PBEsol predicts that YGa6 (space group No. 221) has a unit cell volume (7 atoms) of 199.6 Å³.
mBEEF predicts that ZrZnAg (space group No. 107) has a volume of the unit cell (Z = 2) of 107.5 Å³.
r²SCAN gives Lu2RuO6 (space group No. 61) a unit cell volume of 873.4 Å³ and a number of formula units Z of 8.
r²SCAN gives ZnAl2O4 spinel (space group Fd-3m) a unit cell volume of 527.0 Å³ and a number of formula units Z of 8.
r²SCAN predicts that HfTi3O8 (space group Cmmm) has a unit cell volume of 262.4 Å³, a number of formula units Z of 2 and a volume per atom of 10.93 Å³.
PBEsol predicts that Ru2Co4PtGeSi4 (space group No. 107) has a volume of the unit cell of 281.8 Å³ and a number of formula units Z of 2.
r²SCAN gives GaAl5Sb6 (space group No. 25) a volume of the unit cell (Z = 1) of 353.3 Å³.
LDA predicts that Ga3Al2As4Sb (space group R3m) has a unit cell volume (hexagonal axes) of 702.6 Å³ and a number of formula units Z of 3.
PET-MAD-S 1.6 (machine-learned potential) predicts that CdZnSe2 (space group No. 31) has a cell volume V of 204.7 Å³ and a number of formula units Z of 2.
r2SCAN+rVV10 gives CaCu5-type YNi5 a unit cell volume (Z = 1) of 78.60 Å³.
PET-OMAD-S (machine-learned potential) predicts that MgYPdAu (space group No. 216) has a volume of the unit cell (16 atoms) of 307.2 Å³ and a volume per atom of 19.20 Å³.
PET-OMat-S (machine-learned potential) predicts that CdZn2O3 (space group No. 156) has a unit cell volume of 82.87 Å³, a number of formula units Z of 1 and a volume per atom of 13.81 Å³.
r²SCAN gives LiSCN (space group No. 62) a cell volume of 241.3 Å³ and a number of atoms in the cell of 16.
LDA predicts that SbNbTe4 (space group No. 65) has a unit cell volume of 381.0 Å³ and a number of formula units Z of 2.
r²SCAN gives Hf4NbN5 (space group No. 194) a cell volume V of 230.2 Å³, a number of atoms in the cell of 20 and a volume per atom of 11.51 Å³.
PET-OMAD-S (machine-learned potential) predicts that MoSi2-type Au2Al (space group I4/mmm) has a unit cell volume of 96.57 Å³ and a number of formula units Z of 2.
vdW-DF-cx predicts that AgTi4 (space group No. 139) has a volume of the conventional unit cell (Z = 2) of 166.1 Å³.
r2SCAN+rVV10 gives SrSn3S4 (space group Pm) a volume of the unit cell (8 atoms) of 196.4 Å³.
OFR2 predicts that ScGaN2 (space group No. 10) has a volume of the conventional unit cell of 124.9 Å³ and a number of formula units Z of 3.
PBEsol gives Cu3AuInSn (space group No. 156) a cell volume (6 atoms) of 94.85 Å³.
r²SCAN gives CaMg4CdP4 (space group No. 164) a cell volume (Z = 1) of 208.8 Å³.
optPBE-vdW predicts that TiBi2ScO6 (space group R3) has a unit cell volume (hexagonal axes) of 398.3 Å³ and a number of atoms in the cell of 30.
mBEEF predicts that NH4Br (space group No. 44) has a unit cell volume of 162.7 Å³, a number of atoms in the cell of 12 and a volume per atom of 13.56 Å³.
r2SCANh predicts that TlZr2O5F (space group No. 8) has a cell volume of 217.4 Å³ and a number of formula units Z of 2.
PET-OMat-S+D3(BJ) (machine-learned potential) gives SnCl4 (space group No. 13) a conventional cell volume of 273.3 Å³ and a number of formula units Z of 2.
rVV10 gives HfSn4SSe9 (space group No. 8) a unit cell volume of 798.1 Å³ and a number of formula units Z of 2.
r²SCAN predicts that HfTi2Ni3PdAs4 (space group No. 6) has a unit cell volume of 170.4 Å³ and a number of formula units Z of 1.
r²SCAN gives LaAu3O6 (space group No. 11) a cell volume V (Z = 2) of 285.0 Å³.
PET-MAD-S 1.6 (machine-learned potential) predicts that SrIn2SbP (space group No. 186) has a volume of the unit cell of 301.9 Å³, a number of atoms in the cell of 10 and a volume per atom of 30.19 Å³.
r²SCAN gives Ra5Pb2Po2Te2 (space group No. 166) a cell volume (hexagonal axes) of 1549 Å³, a number of formula units Z of 3 and a volume per atom of 46.93 Å³.
PET-MAD-S 1.6 (machine-learned potential) predicts that Fr2KScBr2Cl4 (space group No. 139) has a unit-cell volume of 696.7 Å³ and a number of formula units Z of 2.
PBEsol gives TaNb3N4 (space group Cmm2) a unit cell volume of 170.4 Å³ and a number of formula units Z of 2.